Q: What does r2SCAN + SOC give for CoB in Pnma (remark: The undoped crystal's own electrons and holes change the coefficient by 10 μV/K or more up to 10²¹ per cm³ at 300 K, up to 10²¹ at 600 K and up to 10²¹ at 900 K, and the second set's often at heavier doping and lower temperature too. Those values, of which some even have their sign reversed, hang on the overlap, and on giving electrons and holes the same relaxation time. r2SCAN can close a real gap. HSE06 gives these bands a gap of 0.11 eV)?
A: The Seebeck coefficient along a at zero doping and T = 300 K is 9 μV/K, the Seebeck coefficient along a at zero doping and T = 600 K is -30 μV/K, the Seebeck coefficient along a at zero doping and T = 900 K is -56 μV/K, the intrinsic Seebeck coefficient along the b axis at 300 K is 39 μV/K, the intrinsic Seebeck coefficient along the b axis at 600 K is 31 μV/K and the intrinsic Seebeck coefficient along the b axis at 900 K is 16 μV/K.

Q: What does HSE06 + SOC give for NaTa₃N₅ in Cmcm?
A: The Seebeck coefficient along a at zero doping and T = 300 K is 9 μV/K, the Seebeck coefficient along a at zero doping and T = 600 K is 20 μV/K, the Seebeck coefficient along a at zero doping and T = 900 K is 27 μV/K, the intrinsic Seebeck coefficient along the b axis at 300 K is 1 μV/K, the intrinsic Seebeck coefficient along the b axis at 600 K is 3 μV/K and the intrinsic Seebeck coefficient along the b axis at 900 K is 4 μV/K.

Task: estimate the HSE06 + SOC result for half-Heusler TiIrAs.
Answer: intrinsic thermopower at 900 K -182 μV/K

Task: estimate the r2SCAN + SOC result for MgSnN₂ in Pna2₁.
Answer: intrinsic thermopower at 900 K -729 μV/K

Q: What does r2SCAN + SOC give for Sm₄O₄Se₃ in Amm2?
A: The intrinsic thermopower at 900 K is -328 μV/K.

Task: estimate the r2SCAN + SOC result for Ag5(AsO4)F2 in Amm2 (remark: The undoped crystal's own electrons and holes change the coefficient by 10 μV/K or more up to 10²⁰ per cm³ at 300 K, up to 10²⁰ at 600 K and up to 10²¹ at 900 K, and the second set's often at heavier doping and lower temperature too. Those values, of which some even have their sign reversed, hang on the gap, and on giving electrons and holes the same relaxation time. r2SCAN usually makes a gap too narrow. HSE06 gives these bands a gap of 1.15 eV).
Answer: c-axis Seebeck coefficient α_c (undoped, T = 300 K) -88 μV/K, c-axis Seebeck coefficient α_c (undoped, T = 600 K) -78 μV/K and c-axis Seebeck coefficient α_c (undoped, T = 900 K) -83 μV/K

Task: estimate the r2SCAN + SOC result for AgBi₂InS₅ in Cmc2₁ (remark: The undoped crystal's own electrons and holes change the coefficient by 10 μV/K or more up to 10¹⁸ per cm³ at 900 K, and the second set's often at heavier doping and lower temperature too. Those values hang on the gap, and on giving electrons and holes the same relaxation time. r2SCAN usually makes a gap too narrow. HSE06 gives these bands a gap of 1.51 eV).
Answer: intrinsic thermopower at 600 K -214 μV/K and intrinsic thermopower at 900 K -107 μV/K

Q: What does r2SCAN + SOC give for SrLaAuTe₂Se in Cmcm (remark: The undoped crystal's own electrons and holes change the coefficient by 10 μV/K or more up to 10¹⁸ per cm³ at 900 K, and the second set's often at heavier doping and lower temperature too. Those values hang on the gap, and on giving electrons and holes the same relaxation time. r2SCAN usually makes a gap too narrow)?
A: The intrinsic thermopower at 600 K is -194 μV/K and the intrinsic thermopower at 900 K is -133 μV/K.

Task: estimate the HSE06 + SOC result for Zn2Sn2Sb3P in C2.
Answer: thermoelectric power of the undoped crystal along its least conducting principal axis at 300 K -708 μV/K, thermoelectric power of the undoped crystal along its least conducting principal axis at 600 K -351 μV/K and thermoelectric power of the undoped crystal along its least conducting principal axis at 900 K -230 μV/K

Q: What does r2SCAN + SOC give for Cu₂ZnSnSe₃S in Cm (remark: The undoped crystal's own electrons and holes change the coefficient by 10 μV/K or more up to 10¹⁹ per cm³ at 300 K, up to 10²⁰ at 600 K and up to 10²⁰ at 900 K, and the second set's often at heavier doping and lower temperature too. Those values, of which some even have their sign reversed, hang on the gap, and on giving electrons and holes the same relaxation time. r2SCAN usually makes a gap too narrow. HSE06 gives these bands a gap of 0.68 eV)?
A: The thermoelectric power of the undoped crystal along its lowest-resistivity direction at 300 K is -42 μV/K, the thermoelectric power of the undoped crystal along its lowest-resistivity direction at 600 K is -38 μV/K, the thermoelectric power of the undoped crystal along its lowest-resistivity direction at 900 K is -44 μV/K, the 300 K undoped thermopower along the axis of second-highest σ is -109 μV/K, the 600 K undoped thermopower along the axis of second-highest σ is -87 μV/K and the 900 K undoped thermopower along the axis of second-highest σ is -89 μV/K.

Task: estimate the HSE06 + SOC result for monoclinic Cu₂GeS₃ in Cc.
Answer: intrinsic thermopower at 600 K -443 μV/K and intrinsic thermopower at 900 K -220 μV/K

Q: What does r2SCAN + SOC give for BiZnO₃ in R3 (remark: The undoped crystal's own electrons and holes change the coefficient by 10 μV/K or more up to 10¹⁸ per cm³ at 600 K and up to 10¹⁹ at 900 K, and the second set's often at heavier doping and lower temperature too. Those values, of which some even have their sign reversed, hang on the gap, and on giving electrons and holes the same relaxation time. r2SCAN usually makes a gap too narrow. HSE06 gives these bands a gap of 1.46 eV)?
A: The intrinsic thermopower at 600 K is -250 μV/K and the intrinsic thermopower at 900 K is -214 μV/K.

Task: estimate the HSE06 + SOC result for Ag2BeSiTe4 in I-4.
Answer: Seebeck coefficient along a at zero doping and T = 900 K -58 μV/K and c-axis Seebeck coefficient α_c (undoped, T = 900 K) 148 μV/K

Q: What does HSE06 + SOC give for Sr₄BiNTe in I4mm?
A: The Seebeck coefficient along a at zero doping and T = 600 K is -158 μV/K, the Seebeck coefficient along a at zero doping and T = 900 K is -130 μV/K and the c-axis Seebeck coefficient α_c (undoped, T = 600 K) is -85 μV/K.

Task: estimate the r2SCAN + SOC result for Sb₂AsSe₂ in C2/m (remark: The undoped crystal's own electrons and holes change the coefficient by 10 μV/K or more up to 10¹⁹ per cm³ at 300 K, up to 10¹⁹ at 600 K and up to 10²⁰ at 900 K, and the second set's often at heavier doping and lower temperature too. Those values, of which some even have their sign reversed, hang on the gap, and on giving electrons and holes the same relaxation time. r2SCAN usually makes a gap too narrow. HSE06 gives these bands a gap of 0.29 eV).
Answer: thermoelectric power of the undoped crystal along its lowest-resistivity direction at 300 K -265 μV/K, thermoelectric power of the undoped crystal along its lowest-resistivity direction at 600 K -214 μV/K, thermoelectric power of the undoped crystal along its lowest-resistivity direction at 900 K -206 μV/K, 300 K undoped thermopower along the axis of second-highest σ 210 μV/K, 600 K undoped thermopower along the axis of second-highest σ 171 μV/K and 900 K undoped thermopower along the axis of second-highest σ 170 μV/K

Q: What does r2SCAN + SOC give for ordered Cd₀.₅Zn₀.₅Te in R3m?
A: The Seebeck coefficient along a at zero doping and T = 600 K is -505 μV/K, the Seebeck coefficient along a at zero doping and T = 900 K is -354 μV/K, the c-axis Seebeck coefficient α_c (undoped, T = 600 K) is -667 μV/K and the c-axis Seebeck coefficient α_c (undoped, T = 900 K) is -412 μV/K.